CuCd2AlTe4 in I-42m, No. 121 was studied in r²SCAN, where its C33 equals 65.23 GPa, its C44 equals 25.65 GPa, its ν_VRH equals 0.322, its longitudinal sound speed in the polycrystalline material equals 3.631 km/s, its transverse wave speed c_T in a polycrystalline solid equals 1.860 km/s and its Debye temperature Θ_D from the average sound velocity equals 197.5 K. Within PBE+D3, cubic SnTe is found to have a C33 of 138 GPa, a C44 of 16.6 GPa and a C66 of 16.6 GPa. Experimentally, it has a C44 of 9.7 GPa (single crystal). ordered Hf0.5Zr0.5Ag in P4mm, No. 99 was studied in GGA-PBEsol, where its C33 equals 168.4 GPa, its C44 equals 81.90 GPa and its ν_VRH equals 0.307. Sc2NbGaC in P4/mmm, No. 123 was studied in HSE, where its C33 equals 367.3 GPa, its C44 equals 88.34 GPa, its ν_VRH equals 0.206, its longitudinal sound speed in the polycrystalline material equals 7.173 km/s, its transverse wave speed c_T in a polycrystalline solid equals 4.366 km/s and its Debye temperature Θ_D from the average sound velocity equals 561.6 K.